Compound, Symmetry, Method, Result
monoclinic Hf2Mo3Ge4, P2_1/c, r²SCAN, cell volume V (Z = 2) 295.1 Å³
monoclinic LiSrWN3, Cc, r²SCAN, cell volume V 366.0 Å³; number of formula units Z 4; volume per atom 15.25 Å³
tetragonal La3TeS2, I4/mmm, r²SCAN, conventional cell volume 343.3 Å³; number of atoms in the cell 12
luzonite-type In0.25Ga0.75As, -, LDA, cell volume V 186.1 Å³; number of atoms in the cell 8; volume per atom 23.26 Å³
SnSiO4, Cmmm, PBE+D3(BJ), cell volume V 121.8 Å³; number of formula units Z 2
InGaB2P3Sb, Cm, HSE06, unit-cell volume (16 atoms) 291.4 Å³
tetragonal TaTiCN, P4/mmm, PBE, unit cell volume 41.87 Å³; number of formula units Z 1
tetragonal K2Zn6O7, P4_2/mnm, PBEsol, volume of the unit cell 389.4 Å³; number of formula units Z 2
monoclinic Mg2ZnS3, Cc, r2SCAN+rVV10, cell volume V 512.9 Å³; number of atoms in the cell 24; volume per atom 21.37 Å³
rhombohedral potassium niobate, R3m, HSE06, unit cell volume (hexagonal axes) 194.2 Å³; number of formula units Z 3
tetragonal Sr3MgAg2, P4/mmm, PET-MAD-S 1.6 (machine-learned potential), volume of the conventional unit cell (6 atoms) 190.1 Å³
monoclinic Ca2NiTa2O8, C2/c, r2SCAN+U, unit cell volume (Z = 4) 627.6 Å³